Calculated properties

CeMgPdSi₂ (I4̄m2) / DFT (r2SCAN) / net magnetic moment: 0.00 μB per formula unit
wurtzite magnesium telluride / hybrid DFT (HSE06) / magnetic moment per formula unit: 0.00 μB
MnIr₂Ga₄ (R3̄m) / DFT (r2SCAN) (remark: the magnetic order is undecided) / total spin moment: 3.43 μB per formula unit
FeCrS2 (P-3m1) / DFT (r2SCAN) / total spin moment: 0.00 μB per formula unit
ThMn₂Si₂ (I4/mmm) / DFT (r2SCAN) / magnetic moment: 0.00 μB/formula unit
InC (Pma2) / r2SCAN+rVV10 / magnetic moment: 0.00 μB/formula unit
Mn2AuC (C2/m) / DFT-PBEsol (remark: another spin order may be lower) / total spin moment: 4.66 μB/formula unit
MnPt₆Sb (P4/mmm) / DFT (r2SCAN) / net magnetic moment: 0.00 μB/formula unit
CrCo2PdN (P4/mmm) / BEEF-vdW (remark: another spin order may be lower) / net magnetic moment: 5.05 μB per formula unit
Zn4O3S (I-42m) / DFT (r2SCAN) / magnetic moment: 0.00 μB per formula unit
NaYSnTe₃ (Imm2) / r2SCAN+rVV10 / net moment per formula unit: 0.00 μB
glaserite-type K₃ScV₂O₈ / r2SCAN+rVV10 / magnetic moment: 0.00 μB per formula unit
CoPdO₄ (P2₁/c) / r2SCAN+U / total spin moment: 1.00 μB per formula unit
europium hexaboride (EuB₆) (Pm3̄m) / DFT (LDA) (remark: in its own antiferromagnetic order) / magnetic moment: 0.00 μB per formula unit
BaMnGe₂O₇ (Cmcm) / DFT (r2SCAN) / net moment: 0.00 μB/formula unit
NaBaI₃ (P2₁/c) / r2SCAN+rVV10 / total magnetic moment: 0.00 μB/formula unit
TiCuSb (F-43m) / r2SCAN+rVV10 / magnetic moment: 0.00 μB per formula unit
TaCo2In (P4/mmm) / DFT (r2SCAN) (remark: another spin order may be lower) / total spin moment per formula unit: 2.12 μB
Co2Sc3F15 (Amm2) / r2SCAN+U / magnetic moment: 0.00 μB/formula unit
Co2V2O7 (C2/c) / r2SCAN+U / total spin moment: 0.00 μB per formula unit
RaCu (R3̄m) / optB86b-vdW / net moment per formula unit: 0.00 μB
ScZrCoNi (F4̄3m) / DFT (r2SCAN) / total spin moment: 0.00 μB per formula unit
AcCuF6 (R-3m) / r2SCANh (remark: not the ground state) / net magnetic moment: 2.0 μB/formula unit
In₄Bi₃Te (P4mm) / r2SCAN+rVV10 / net moment m per formula unit: 0.00 μ_B